Rb4SiTe4 (P42/nmc), at 300 K; r2SCAN+rVV10; lattice thermal conductivity along the a axis within a single 100 nm grain 0.51 W m-1 K-1; lattice thermal conductivity κL of an individual 100 nm crystallite along the b axis 0.51 W m-1 K-1; lattice thermal conductivity along the c axis within a single 100 nm grain 0.49 W m-1 K-1
post-perovskite NaZnF₃ (Cmcm), temperature: 300 K; r²SCAN; lattice thermal conductivity along the a axis within a single 100 nm grain 3.3 W m-1 K-1; lattice thermal conductivity κL of an individual 100 nm crystallite along the b axis 1.5 W m-1 K-1; lattice thermal conductivity along the c axis within a single 100 nm grain 2.7 W m-1 K-1
delafossite CuRhO₂ (R3̄m), temperature: 600 K; r²SCAN; lattice thermal conductivity along the a axis within a single 100 nm grain 19 W m-1 K-1; lattice thermal conductivity κL of an individual 100 nm crystallite along the b axis 19 W m-1 K-1; lattice thermal conductivity along the c axis within a single 100 nm grain 18 W m-1 K-1
NaVSi2O6 (C2/c), at 300 K; r2SCAN+U; lattice thermal conductivity along the a axis within a single 100 nm grain 4.8 W m-1 K-1; lattice thermal conductivity κL of an individual 100 nm crystallite along the b axis 4.5 W m-1 K-1; lattice thermal conductivity along the c axis within a single 100 nm grain 8.3 W m-1 K-1
tetragonal Sr₂MnHfO₆ (I4/m), temperature: 600 K; r2SCAN+U; lattice thermal conductivity along the a axis within a single 100 nm grain 2.2 W m-1 K-1; lattice thermal conductivity κL of an individual 100 nm crystallite along the b axis 2.2 W m-1 K-1; lattice thermal conductivity along the c axis within a single 100 nm grain 2.4 W m-1 K-1
monoclinic CaGa₄O₇ (C2/c), temperature: 300 K; r²SCAN; lattice thermal conductivity along the a axis within a single 100 nm grain 4.1 W m-1 K-1; lattice thermal conductivity κL of an individual 100 nm crystallite along the b axis 3.7 W m-1 K-1; lattice thermal conductivity along the c axis within a single 100 nm grain 6.7 W m-1 K-1
triclinic Rb₂Li₂SiO₄ (P1̄), temperature: 300 K; r²SCAN; lattice thermal conductivity along the a axis within a single 100 nm grain 1.3 W m-1 K-1; lattice thermal conductivity κL of an individual 100 nm crystallite along the b axis 1.2 W m-1 K-1; lattice thermal conductivity along the c axis within a single 100 nm grain 0.94 W m-1 K-1
monoclinic BaMgB₂O₅ (P2₁/c), temperature: 600 K; r²SCAN; lattice thermal conductivity along the a axis within a single 100 nm grain 0.71 W m-1 K-1; lattice thermal conductivity κL of an individual 100 nm crystallite along the b axis 1.4 W m-1 K-1; lattice thermal conductivity along the c axis within a single 100 nm grain 1.2 W m-1 K-1
monoclinic AgAuS₄ (P2/c), temperature: 600 K; r²SCAN; lattice thermal conductivity along the a axis within a single 100 nm grain 0.86 W m-1 K-1; lattice thermal conductivity κL of an individual 100 nm crystallite along the b axis 0.40 W m-1 K-1; lattice thermal conductivity along the c axis within a single 100 nm grain 1.2 W m-1 K-1
MnTa2S6 (C2/m), at 600 K; r2SCAN+rVV10; lattice thermal conductivity along the a axis within a single 100 nm grain 0.71 W m-1 K-1; lattice thermal conductivity κL of an individual 100 nm crystallite along the b axis 9.3 W m-1 K-1; lattice thermal conductivity along the c axis within a single 100 nm grain 2.8 W m-1 K-1
trigonal Cs₂TcF₆ (P3̄m1), temperature: 300 K; r²SCAN; lattice thermal conductivity along the a axis within a single 100 nm grain 1.0 W m-1 K-1; lattice thermal conductivity κL of an individual 100 nm crystallite along the b axis 1.0 W m-1 K-1; lattice thermal conductivity along the c axis within a single 100 nm grain 0.74 W m-1 K-1
rhombohedral CoGa₂TiO₆ (R3), temperature: 300 K; r2SCAN+U; lattice thermal conductivity along the a axis within a single 100 nm grain 4.7 W m-1 K-1; lattice thermal conductivity κL of an individual 100 nm crystallite along the b axis 4.7 W m-1 K-1; lattice thermal conductivity along the c axis within a single 100 nm grain 4.8 W m-1 K-1
trigonal Ca₂NiMnO₆ (P312), temperature: 300 K; r2SCAN+U; lattice thermal conductivity along the a axis within a single 100 nm grain 4.5 W m-1 K-1; lattice thermal conductivity κL of an individual 100 nm crystallite along the b axis 4.5 W m-1 K-1; lattice thermal conductivity along the c axis within a single 100 nm grain 25 W m-1 K-1
orthorhombic Sr₂SnN₂ (Cmce), temperature: 300 K; r²SCAN (remark: metallic, and in good metals electrons carry most of the heat; the lattice part leaves out scattering by electrons, so may be too high); lattice thermal conductivity along the a axis within a single 100 nm grain 3.0 W m-1 K-1; lattice thermal conductivity κL of an individual 100 nm crystallite along the b axis 2.3 W m-1 K-1; lattice thermal conductivity along the c axis within a single 100 nm grain 2.1 W m-1 K-1
orthorhombic CaTm₂S₄ (Pnma), temperature: 600 K; r²SCAN; lattice thermal conductivity along the a axis within a single 100 nm grain 1.1 W m-1 K-1; lattice thermal conductivity κL of an individual 100 nm crystallite along the b axis 2.2 W m-1 K-1; lattice thermal conductivity along the c axis within a single 100 nm grain 0.97 W m-1 K-1
YIn3S6 (P21/m), at 600 K; r²SCAN; lattice thermal conductivity along the a axis within a single 100 nm grain 0.84 W m-1 K-1; lattice thermal conductivity κL of an individual 100 nm crystallite along the b axis 1.1 W m-1 K-1; lattice thermal conductivity along the c axis within a single 100 nm grain 0.58 W m-1 K-1
tetragonal Zn₂GeSiN₄ (I4̄), temperature: 600 K; r²SCAN; lattice thermal conductivity along the a axis within a single 100 nm grain 9.6 W m-1 K-1; lattice thermal conductivity κL of an individual 100 nm crystallite along the b axis 9.6 W m-1 K-1; lattice thermal conductivity along the c axis within a single 100 nm grain 9.2 W m-1 K-1
InAl2F9 (P321), at 600 K; r²SCAN; lattice thermal conductivity along the a axis within a single 100 nm grain 1.9 W m-1 K-1; lattice thermal conductivity κL of an individual 100 nm crystallite along the b axis 1.9 W m-1 K-1; lattice thermal conductivity along the c axis within a single 100 nm grain 2.5 W m-1 K-1
rhombohedral Zn₄MnSe₅ (R3m), temperature: 300 K; r²SCAN; lattice thermal conductivity along the a axis within a single 100 nm grain 6.5 W m-1 K-1; lattice thermal conductivity κL of an individual 100 nm crystallite along the b axis 6.5 W m-1 K-1; lattice thermal conductivity along the c axis within a single 100 nm grain 4.1 W m-1 K-1
Y2CuP2O (C2/m), at 600 K; r²SCAN; lattice thermal conductivity along the a axis within a single 100 nm grain 1.2 W m-1 K-1; lattice thermal conductivity κL of an individual 100 nm crystallite along the b axis 1.8 W m-1 K-1; lattice thermal conductivity along the c axis within a single 100 nm grain 1.2 W m-1 K-1
YMnAlS4 (Imma), at 300 K; r²SCAN; lattice thermal conductivity along the a axis within a single 100 nm grain 2.1 W m-1 K-1; lattice thermal conductivity κL of an individual 100 nm crystallite along the b axis 2.5 W m-1 K-1; lattice thermal conductivity along the c axis within a single 100 nm grain 2.1 W m-1 K-1
K3CuS2 (R-3c), at 300 K; r2SCAN+rVV10; lattice thermal conductivity along the a axis within a single 100 nm grain 1.2 W m-1 K-1; lattice thermal conductivity κL of an individual 100 nm crystallite along the b axis 1.2 W m-1 K-1; lattice thermal conductivity along the c axis within a single 100 nm grain 1.6 W m-1 K-1
tetragonal Ge₃O₄ (P4₂/mbc), temperature: 600 K; r²SCAN; lattice thermal conductivity along the a axis within a single 100 nm grain 2.6 W m-1 K-1; lattice thermal conductivity κL of an individual 100 nm crystallite along the b axis 2.6 W m-1 K-1; lattice thermal conductivity along the c axis within a single 100 nm grain 5.0 W m-1 K-1
Li2ZrF6 (P-31m), at 300 K; r²SCAN; lattice thermal conductivity along the a axis within a single 100 nm grain 2.9 W m-1 K-1; lattice thermal conductivity κL of an individual 100 nm crystallite along the b axis 2.9 W m-1 K-1; lattice thermal conductivity along the c axis within a single 100 nm grain 3.6 W m-1 K-1
trigonal Ba₂Zn₂O₂TeSe (P3m1), temperature: 300 K; r²SCAN; lattice thermal conductivity along the a axis within a single 100 nm grain 2.6 W m-1 K-1; lattice thermal conductivity κL of an individual 100 nm crystallite along the b axis 2.6 W m-1 K-1; lattice thermal conductivity along the c axis within a single 100 nm grain 1.2 W m-1 K-1
KCuF3 (P4/mbm), at 300 K; r²SCAN; lattice thermal conductivity along the a axis within a single 100 nm grain 1.6 W m-1 K-1; lattice thermal conductivity κL of an individual 100 nm crystallite along the b axis 1.6 W m-1 K-1; lattice thermal conductivity along the c axis within a single 100 nm grain 2.4 W m-1 K-1
tetragonal Cu₂InGaS₄ (I4̄), temperature: 300 K; r²SCAN; lattice thermal conductivity along the a axis within a single 100 nm grain 3.3 W m-1 K-1; lattice thermal conductivity κL of an individual 100 nm crystallite along the b axis 3.3 W m-1 K-1; lattice thermal conductivity along the c axis within a single 100 nm grain 3.1 W m-1 K-1
BeZnGe2As4 (I-42m), at 300 K; r²SCAN; lattice thermal conductivity along the a axis within a single 100 nm grain 11 W m-1 K-1; lattice thermal conductivity κL of an individual 100 nm crystallite along the b axis 11 W m-1 K-1; lattice thermal conductivity along the c axis within a single 100 nm grain 7.7 W m-1 K-1
Co3B7O13I (R3c), at 600 K; r2SCAN+U; lattice thermal conductivity along the a axis within a single 100 nm grain 2.9 W m-1 K-1; lattice thermal conductivity κL of an individual 100 nm crystallite along the b axis 2.9 W m-1 K-1; lattice thermal conductivity along the c axis within a single 100 nm grain 3.2 W m-1 K-1
rhombohedral ordered GeTe₀.₅Se₀.₅ (R3m), temperature: 300 K; r2SCAN+rVV10; lattice thermal conductivity along the a axis within a single 100 nm grain 3.1 W m-1 K-1; lattice thermal conductivity κL of an individual 100 nm crystallite along the b axis 3.1 W m-1 K-1; lattice thermal conductivity along the c axis within a single 100 nm grain 0.50 W m-1 K-1
double perovskite Sr₂YSbO₆, temperature: 600 K; r²SCAN; lattice thermal conductivity along the a axis within a single 100 nm grain 1.6 W m-1 K-1; lattice thermal conductivity κL of an individual 100 nm crystallite along the b axis 1.6 W m-1 K-1; lattice thermal conductivity along the c axis within a single 100 nm grain 1.6 W m-1 K-1
delafossite LuAgO₂ (R3̄m), temperature: 600 K; r²SCAN; lattice thermal conductivity along the a axis within a single 100 nm grain 3.7 W m-1 K-1; lattice thermal conductivity κL of an individual 100 nm crystallite along the b axis 3.7 W m-1 K-1; lattice thermal conductivity along the c axis within a single 100 nm grain 3.9 W m-1 K-1